compound & space group & case & functional & median mean free path of heat-carrying phonons [nm] & κ-weighted median phonon speed [km s⁻¹] & median relaxation time of heat-carrying phonons [ps] \\
\hline
Zr$_{2}$Br$_{3}$Cl$_{3}$ & P-62m & temp. 300 K & r2SCAN+rVV10 & 14 & 3.0 & 4.3 \\